Computed values

According to PBEsol+DMFT, Mn2Fe3Zn3 [Pmmm] has a largest persistent d-electron local moment in the paramagnet of 3.154 μ_B and a largest instantaneous d-shell magnetic moment of 3.377 μ_B.
According to PBEsol+DMFT, Heusler Co2GaMn has a largest persistent d-electron local moment in the paramagnet of 3.297 μ_B and a largest instantaneous d-shell magnetic moment of 3.507 μ_B.